LiMg$_2$SbP (space group No. 63), wavelength: 1064, thickness: 10
functional: DFT (r2SCAN)
least plasma energy over polarisations: 0.14 eV
ratio of the second-greatest to the greatest of the three principal plasma energies: 0.47
width of the clear window above the lowest plasmon: 0.07 eV
reflectance at 1064 nm: 42 %
plasmonic quality −ε1/ε2 at 1064 nm: 4.07
lightness L*: 59

KBa$_3$O$_2$ (space group No. 59)
functional: DFT (r2SCAN)
least plasma energy over polarisations: 1.81 eV
ratio of the second-greatest to the greatest of the three principal plasma energies: 0.61
share of sunlight that a flat surface absorbs: 56 %
transmittance of daylight through a film 10 nm thick: 87 %
plasmonic quality −ε1/ε2 at 633 nm: 0.62
reflectance at 633 nm: 42 %

Cs$_8$Sb (space group No. 87)
functional: DFT (r2SCAN)
least plasma energy over polarisations: 1.20 eV
ratio of the second-greatest to the greatest of the three principal plasma energies: 0.47
share of sunlight that a flat surface absorbs: 63 %
transmittance of daylight through a film 200 nm thick: 4 %
plasmonic quality −ε1/ε2 at 555 nm: 0.00
reflectance at 555 nm: 17 %

Al$_3$Se$_4$ (space group No. 164)
functional: r2SCAN+rVV10
least plasma energy over polarisations: 0.22 eV
ratio of the second-greatest to the greatest of the three principal plasma energies: 1
share of sunlight that a flat surface absorbs: 63 %
transmittance of daylight through a film 10 nm thick: 89 %
plasmonic quality −ε1/ε2 at 633 nm: 0.00
reflectance at 633 nm: 8 %